DFT results

compound & space group & method & mean atomic volume [Å^3/atom] \\
\hline
SrNiIrAs2 & I-4m2 & DFT (r2SCAN) & 19.4 \\
hexagonal AsPb3Zr5 & P63/mcm & DFT (r2SCAN) & 22.2 \\